compound  method  remark  total thermal conductivity (600 K) [W/(m K)]
W–Cu–P amorphous alloy (56 at.% W, 39 at.% Cu and 5 at.% P)  DFT-r2SCAN  a learned potential made the glass; some cells are partly ordered; this method failed its lab check  9.95